Calculated properties

formula  space group  theory  result
Zn6S5O  Pm  AM05  unit cell volume (Z = 1) 214.2 Å³
tungsten(VI) oxide  Pbcm  HSE06  cell volume (Z = 8) 443.8 Å³
Na2GaAlO4  Pc  PBEsol  volume of the unit cell 205.0 Å³; number of formula units Z 2
Cs2TiF2Br2Cl2  Fmmm  PET-MAD-S 1.6 (machine-learned potential)  cell volume 1085 Å³; number of formula units Z 4; volume per atom 30.13 Å³
FeNi2  I4/mmm  r2SCAN  unit cell volume 65.67 Å³; number of formula units Z 2; volume per atom 10.95 Å³
IrS2  P42/mnm  PBE  cell volume (Z = 2) 107.4 Å³
Mg2LiGe  F-43m  PBE  cell volume V (Z = 4) 305.4 Å³
TmMnAl9  P6_3/mmc  PBE  unit-cell volume 384.6 Å³; number of atoms in the cell 22
KNa2Ag2Cl5  I4/mmm  r2SCAN  unit cell volume 467.2 Å³; number of formula units Z 2
Sc2GaAlO6  Cm  PBE  cell volume V 228.1 Å³; number of formula units Z 2
lead monoxide  Fm-3m  r2SCAN  unit-cell volume (8 atoms) 142.0 Å³
LuMg2TaN4  C2  r2SCAN  conventional cell volume 533.8 Å³; number of formula units Z 6; volume per atom 11.12 Å³
Ga3AlAsSb2P  Pm  HSE06  volume of the unit cell 200.5 Å³; number of formula units Z 1
CoPt2Cu  Pmmm  OFR2  cell volume (4 atoms) 52.87 Å³; volume per atom 13.22 Å³
LaHfCo6B4  Pmmm  r2SCAN  volume of the unit cell (Z = 1) 129.1 Å³
Ga4SbAs2P  P-42m  GFN1-xTB (tight binding)  cell volume 198.5 Å³; number of atoms in the cell 8